RbAuCl3 [C2/m]
functional: r2SCAN, averaged at 300 K
average hole effective mass: 0.56 m0